Calculated properties

Compound	Space group	Functional	Remark	Result
Ge₃SiSn₂	Cm, no. 8	PBE	-	unit cell volume (Z = 2) 324.7 Å³
Ba₂CuTe₄	P4̄m2, no. 115	r2SCAN	-	cell volume (7 atoms) 231.1 Å³
O₆Pb₂ScTa	P4/mmm, no. 123	MACE-MPA-0 (machine-learned potential)	-	unit-cell volume 138.5 Å³; number of atoms in the cell 10; volume per atom 13.85 Å³
InSe	C2/m, no. 12	HSE06+D3	-	unit cell volume 225.6 Å³; number of formula units Z 4; volume per atom 28.20 Å³
SiTiY	P4/nmm, no. 129	optB86b-vdW	-	unit cell volume 121.7 Å³; number of formula units Z 2
C26H8F2N4S4	P-1	r2SCAN+rVV10	-	unit cell volume (Z = 1) 512.6 Å³
Co8SiGe3	Pm-3m	r2SCAN	doubtful	unit cell volume 153.6 Å³; number of formula units Z 1
Ga₃InTe₄	Pm, no. 6	r2SCAN+rVV10	-	volume of the unit cell 762.2 Å³; number of formula units Z 3
YZrCo3Al	R3m	r2SCAN+rVV10	-	volume of the conventional unit cell (hexagonal axes, 18 atoms) 267.0 Å³; volume per atom 14.83 Å³
MnMo₂O₈	P1̄, no. 2	r2SCAN+U	-	cell volume V 122.4 Å³; number of formula units Z 1
Ge₂MgRu₂	I4/mmm, no. 139	PBEsol	-	cell volume V 167.8 Å³; number of formula units Z 2
Al₂N₂Zr	C2/m, no. 12	rVV10	-	conventional cell volume 119.8 Å³; number of atoms in the cell 10; volume per atom 11.98 Å³
Ag₂MgS₄Sn	P4̄2m, no. 111	SevenNet-l3i5 (machine-learned potential)	-	unit cell volume 196.5 Å³; number of formula units Z 1
AgLa₂Ni₂	Cmmm, no. 65	PBEsol	-	cell volume 209.8 Å³; number of formula units Z 2
FeGa₄Sc₂Sn₂	I4/mmm, no. 139	MACE-MPA-0 (machine-learned potential)	-	unit-cell volume 348.1 Å³; number of atoms in the cell 18; volume per atom 19.34 Å³
Ba₃Cl₃N	C2/m, no. 12	r2SCAN+rVV10	-	cell volume V (28 atoms) 893.8 Å³
SnGe2SeTe2	P-3m1	LDA	-	unit-cell volume (6 atoms) 152.7 Å³
rocksalt InP	-	CHGNet 0.3.0 (machine-learned potential)	-	unit cell volume (Z = 4) 169.8 Å³
GeSi₃	P4̄m2, no. 115	PBEsol	-	cell volume 82.56 Å³; number of formula units Z 1; volume per atom 20.64 Å³
η-Hf3N2	R-3m	PET-MAD-S 1.6 (machine-learned potential)	-	volume of the unit cell (hexagonal axes, 15 atoms) 207.1 Å³; volume per atom 13.80 Å³
I-Cu₂S₄W	-	rVV10	-	unit cell volume (Z = 2) 302.7 Å³
HfZrO4	Pmmn	PET-OMat-S+D3(BJ) (machine-learned potential)	-	volume of the unit cell 134.0 Å³; number of atoms in the cell 12
Cu₂LaPt₃	Cmmm, no. 65	MACE-MPA-0 (machine-learned potential)	-	volume of the conventional unit cell (Z = 2) 212.6 Å³
CoFe₃NiPd	P4mm, no. 99	PET-OMat-S (machine-learned potential)	-	volume of the conventional unit cell (6 atoms) 74.08 Å³
Cr₂O₈Rb₂Sr	R3̄m, no. 166	r2SCAN	-	volume of the conventional unit cell (hexagonal axes) 621.7 Å³; number of atoms in the cell 39
LiAlW2O8	P-3m1	MACE-MPA-0 (machine-learned potential)	-	unit-cell volume (Z = 1) 168.3 Å³
As2OS2	P1	rVV10	-	conventional cell volume 211.1 Å³; number of atoms in the cell 10
α-KNO₃	Pnma, no. 62	r2SCAN+rVV10	-	cell volume 297.8 Å³; number of formula units Z 4
CdN₆	C2, no. 5	r2SCAN+SOC	-	unit-cell volume 400.9 Å³; number of atoms in the cell 28
InNa₇O₄	P2/m, no. 10	MACE-MPA-0 (machine-learned potential)	doubtful: it relaxed to a cell whose proportions differ from the given one's by over 8%	unit cell volume 256.4 Å³; number of atoms in the cell 12
HgMg₂Te₆Zn₃	P3m1, no. 156	PET-OMat-S (machine-learned potential)	-	volume of the unit cell 388.8 Å³; number of formula units Z 1; volume per atom 32.40 Å³
GeSn	P3m1, no. 156	PBE	-	conventional cell volume 180.6 Å³; number of formula units Z 3